Computed values

DFT (PBEsol) run on perovskite GdNiO3 (space group Pnma), point defect N_{O} (4-fold site), 1 in 24 (remark: doubtful) finished: net spin magnetic moment per cell = 60.3 μB